Computed values

PBEsol+DMFT run on Ir4Fe4Cr (#139) finished: electronic heat capacity coefficient γ = 104.13 mJ/(mol K²)
r2SCAN run on Ba3PtIn2 (C2/c) finished: energy above hull = 65 meV/atom, cohesive energy = 3.39 eV/atom, states at Fermi level = 0.69 per eV per atom, unenhanced Sommerfeld coefficient = 9.72 mJ/(mol K²), density = 6.19 g/cm³, formation energy with spin-orbit coupling = -0.611 eV/atom
PET-MAD, harmonic, on a structure that the potential relaxed and DFT didn't run on InWBa3P4 (#15) finished: ratio of the lowest phonon gap's upper edge to its lower (1 if there is no gap) by a learned potential = 1.03, zero-point energy by a learned potential = 29.6 meV per atom, vibrational entropy at 298 K by a learned potential = 349.2 J/(mol K)
PBEsol+DMFT run on Cu4AgCo3 (#25), fixed Pt3AgCu4 cell finished: electronic heat capacity coefficient γ = 161.60 mJ/(mol K²)
PBEsol run on PtTa (#123) finished: lowest optical phonon at the zone centre (negative if imaginary) = 118.9 cm⁻¹, mean linear thermal expansion coefficient at 300 K = 7.220 10⁻⁶/K, thermal expansion coefficient across the c axis at 300 K = 8.230 10⁻⁶/K, thermal expansion coefficient along the c axis at 300 K = 5.200 10⁻⁶/K, mean Grüneisen parameter at 300 K = 2.318, heat capacity at constant pressure at 300 K = 49.64 J/(mol K)
r2SCAN run on orthorhombic manganese germanium nitride (MnGeN2) finished: vibrational entropy (50 K) = 3.2 J/(mol K), vibrational entropy (100 K) = 16.0 J/(mol K), vibrational entropy (200 K) = 44.8 J/(mol K), vibrational entropy (298 K) = 70.4 J/(mol K), vibrational entropy (600 K) = 128.0 J/(mol K), vibrational entropy (1000 K) = 176.0 J/(mol K)
PBEsol+DMFT run on MoNb4V4 (#139) finished: electronic heat capacity coefficient γ = 37.359 mJ/(mol K²)
r2SCAN run on SnZn2SiN4 (#31) finished: isochoric heat capacity (50 K) = 19.2 J/(mol K), isochoric heat capacity (100 K) = 54.4 J/(mol K), isochoric heat capacity (200 K) = 104.8 J/(mol K), isochoric heat capacity (298 K) = 138.4 J/(mol K), isochoric heat capacity (600 K) = 179.2 J/(mol K), isochoric heat capacity (1000 K) = 191.2 J/(mol K)
PET-OMat, harmonic, on a structure that the potential relaxed and DFT didn't run on Nb2V5Cu3 (Pmma) finished: ratio of the lowest phonon gap's upper edge to its lower (1 if there is no gap) by a learned potential = 1, zero-point energy by a learned potential = 34.4 meV per atom, vibrational entropy at 298 K by a learned potential = 304 J/(mol K)
r²SCAN+rVV10 run on Sr3Sc2Bi4 (C2/m) finished: energy above hull = 83 meV/atom, cohesive energy = 3.64 eV/atom, states at Fermi level = 0.45 per eV per atom, unenhanced Sommerfeld coefficient = 9.45 mJ/(mol K²), density = 6.33 g/cm³, formation energy with spin-orbit coupling = -0.901 eV/atom
r2SCAN run on MnNiCuSe4 (#74) finished: energy above hull = 18 meV/atom, cohesive energy = 3.60 eV/atom, states at Fermi level = 0.41 per eV per atom, unenhanced Sommerfeld coefficient = 6.72 mJ/(mol K²), density = 6.06 g/cm³
PBEsol+DMFT run on W5NbTa4 (#123) finished: electronic heat capacity coefficient γ = 18.06 mJ/(mol K²)
r2SCAN run on PdAgF6 (#2) finished: vibrational entropy (50 K) = 23.2 J/(mol K), vibrational entropy (100 K) = 65.6 J/(mol K), vibrational entropy (200 K) = 144.8 J/(mol K), vibrational entropy (298 K) = 205.6 J/(mol K), vibrational entropy (600 K) = 332.0 J/(mol K), vibrational entropy (1000 K) = 430.4 J/(mol K)
PBEsol+DMFT run on VTiN2 (#166), under uniaxial strain of -2.4% in the [11-20] direction finished: electronic heat capacity coefficient γ = 8.388 mJ/(mol K²)
r²SCAN+rVV10 run on CaC12 (#191) finished: energy above hull = 28 meV/atom, cohesive energy = 7.32 eV/atom, states at Fermi level = 0.19 per eV per atom, unenhanced Sommerfeld coefficient = 5.7 mJ/(mol K²), density = 2.48 g/cm³
r2SCAN run on Ni6Pr3Si2 (#229) finished: energy above hull = 55 meV/atom, states at Fermi level = 0.42 per eV per atom, unenhanced Sommerfeld coefficient = 10.9 mJ/(mol K²), density = 7.72 g/cm³
PBEsol+DMFT run on Al2Ti6C(111) surface (#225), 9.4 Å slab finished: electronic heat capacity coefficient γ = 41.301 mJ/(mol K²)
PBEsol+DMFT run on RuIrW2 (#65) finished: electronic heat capacity coefficient γ = 7.864 mJ/(mol K²)
PBEsol+DMFT run on FeSi-type cobalt monosilicide (CoSi), under uniaxial strain of -1% in the [111] direction finished: electronic heat capacity coefficient γ = 0.958 mJ/(mol K²) [experiment: unstrained CoSi (B20, P213): Sommerfeld coefficient 1.1 mJ/(mol K²)]
r²SCAN+rVV10 run on Ba5GaI5 (C2/m) finished: energy above hull = 29 meV/atom, cohesive energy = 3.48 eV/atom, states at Fermi level = 0.21 per eV per atom, unenhanced Sommerfeld coefficient = 5.6 mJ/(mol K²), density = 4.47 g/cm³, formation energy with spin-orbit coupling = -1.524 eV/atom
r²SCAN+rVV10 run on amorphous Si62Al22Ca16 oxide (remark: a learned potential made the glass) finished: vibrational entropy at 300 K = 1.79 k_B per atom, zero-point energy = 96.3 meV/atom
r²SCAN+rVV10 run on SnCsSe2S (#2) finished: vibrational entropy (50 K) = 43.5 J/(mol K), vibrational entropy (100 K) = 95.5 J/(mol K), vibrational entropy (200 K) = 166.5 J/(mol K), vibrational entropy (298 K) = 213.0 J/(mol K), vibrational entropy (600 K) = 298.0 J/(mol K), vibrational entropy (1000 K) = 361.0 J/(mol K)
r²SCAN+rVV10 run on ScY3C2 (#12) finished: energy above hull = 23 meV/atom, cohesive energy = 5.89 eV/atom, states at Fermi level = 0.41 per eV per atom, unenhanced Sommerfeld coefficient = 5.76 mJ/(mol K²), density = 4.29 g/cm³
r²SCAN, quasi-harmonic to first order, at constant pressure, with the electrons' part, if any run on BeLu2C2 (#139) finished: heat capacity at constant pressure at 300 K by r2SCAN = 97.5 J/(mol K)
r2SCAN run on InAgCuLa (#216) finished: energy above hull = 85 meV/atom, cohesive energy = 3.60 eV/atom, states at Fermi level = 0.35 per eV per atom, unenhanced Sommerfeld coefficient = 3.32 mJ/(mol K²), density = 8.09 g/cm³
r2SCAN run on Cu2SBr2 (#12) finished: energy above hull = 56 meV/atom, cohesive energy = 3.01 eV/atom, states at Fermi level = 0.55 per eV per atom, unenhanced Sommerfeld coefficient = 6.50 mJ/(mol K²), density = 4.49 g/cm³
PBEsol+DMFT run on Al2Rh2Ca(100) surface (#129), 4.3 Å slab finished: electronic heat capacity coefficient γ = 9.575 mJ/(mol K²)
PBEsol+DMFT run on AuPd2 (#15) finished: electronic heat capacity coefficient γ = 12.297 mJ/(mol K²)
r2SCAN run on IrSr3C4 (#12) finished: energy above hull = 0.0 meV/atom, cohesive energy = 5.61 eV/atom, states at Fermi level = 0.29 per eV per atom, unenhanced Sommerfeld coefficient = 5.44 mJ/(mol K²), density = 5.53 g/cm³, formation energy with spin-orbit coupling = -0.231 eV/atom
r2SCAN run on Au2PdZr (#59) finished: energy above hull = 0.0 meV/atom, cohesive energy = 4.82 eV/atom, states at Fermi level = 0.43 per eV per atom, unenhanced Sommerfeld coefficient = 4.08 mJ/(mol K²), density = 14.04 g/cm³, formation energy with spin-orbit coupling = -0.686 eV/atom
PBEsol+DMFT run on Rh2Ni (#71) finished: electronic heat capacity coefficient γ = 16.299 mJ/(mol K²)
PBEsol+DMFT run on Ti3YN4 (#194) finished: electronic heat capacity coefficient γ = 8.880 mJ/(mol K²)